formula  symmetry  theory  result
Li2GeCl4  I4/mmm  r2SCAN+rVV10  volume of the unit cell 343.8 Å³; number of atoms in the cell 14; volume per atom 24.56 Å³
SnSi<sub>3</sub>S<sub>4</sub>Te<sub>4</sub>  P1  r2SCAN+rVV10  volume of the unit cell 363.7 Å³; number of formula units Z 1
fluorite-type titanium(II) hydride  -  DFT (PBEsol)  volume of the unit cell 83.81 Å³; number of atoms in the cell 12; volume per atom 6.984 Å³
T1-phase sodium metaniobate  Cmcm  SevenNet-0 (machine-learned potential)  volume of the unit cell 494.4 Å³; number of atoms in the cell 40; volume per atom 12.36 Å³
Ag<sub>3</sub>BaSi  R3m  DFT (LDA)  volume of the unit cell (hexagonal axes, Z = 3) 334.8 Å³
HgS  P63mc  PET-OMat-S (machine-learned potential)  volume of the unit cell 431.7 Å³; number of atoms in the cell 16
Cu<sub>4</sub>Ag<sub>4</sub>Pt<sub>5</sub>Ru  P1  SevenNet-l3i5 (machine-learned potential)  volume of the unit cell 212.2 Å³; number of atoms in the cell 14
W<sub>3</sub>NbC<sub>2</sub>N<sub>2</sub>  Pmm2  PET-OMat-S (machine-learned potential)  volume of the unit cell (8 atoms) 85.46 Å³
SnAu2InBi  P3m1  r2SCAN+D3(BJ)-ATM  volume of the unit cell 277.9 Å³; number of atoms in the cell 10
VLuN<sub>2</sub>  P6<sub>3</sub>/mmc  PET-OMAD-S (machine-learned potential)  volume of the unit cell (8 atoms) 81.54 Å³
Zn<sub>2</sub>AuPd  I4/mmm  DFT (PBE)  volume of the unit cell 122.2 Å³; number of atoms in the cell 8; volume per atom 15.27 Å³
BiScO<sub>2</sub>S  Cmcm  DFT (PBEsol)  volume of the unit cell (20 atoms) 315.2 Å³; volume per atom 15.76 Å³
rock-salt CaTe  Fm-3m  PET-MAD-S 1.6 (machine-learned potential)  volume of the unit cell 260.4 Å³; number of atoms in the cell 8
TaVIr2  P4/mmm  DFT (r2SCAN)  volume of the unit cell (4 atoms) 59.68 Å³; volume per atom 14.92 Å³
MoNb<sub>2</sub>TiN<sub>4</sub>  P-6m2  PET-MAD-S 1.6 (machine-learned potential)  volume of the unit cell 82.85 Å³; number of formula units Z 1
NbNO  C2/m  DFT (r2SCAN)  volume of the unit cell 324.5 Å³; number of formula units Z 8